SevenNet-l3i5 (machine-learned potential) gives NiVGe (space group P-6m2) a cell volume of 38.67 Å³ and a number of formula units Z of 1.
r2SCAN meta-GGA gives VTa2C2 (space group R-3m) a cell volume (hexagonal axes) of 178.2 Å³ and a number of formula units Z of 3.
SevenNet-l3i5 (machine-learned potential) gives MnCdTe2 (space group P-3m1) (remark: not the ground state) a cell volume (4 atoms) of 106.0 Å³.
PET-OMat-S (machine-learned potential) predicts that Zn4SnTe5 (space group Imm2) has a cell volume (Z = 2) of 647.7 Å³.
HSE06 hybrid DFT gives ZnHg3STe3 (space group R3m) a cell volume (hexagonal axes) of 747.8 Å³ and a number of atoms in the cell of 24.
DFT (PBEsol) gives RuNi2Co2 (space group R-3m) (remark: not the ground state) a cell volume (hexagonal axes) of 166.9 Å³ and a number of atoms in the cell of 15.
DFT (PBE) predicts that Ga2CoRu (space group P4/mmm) has a cell volume of 52.14 Å³, a number of formula units Z of 1 and a volume per atom of 13.04 Å³.
r2SCAN+rVV10 predicts that LiRbSe (space group P4/nmm) has a cell volume of 155.8 Å³, a number of atoms in the cell of 6 and a volume per atom of 25.97 Å³.